First-principles data

IrLaSi (P2_13, cubic), dilute Ga solute
functional: DFT-r2SCAN
remark: it replaces Si
enthalpy of solution at saturation: 0.27 eV
volume change ΔV: 4.0 Å³ per solute atom

CsLaSiO4 (P212121)
functional: DFT-r2SCAN
bulk modulus: 30 GPa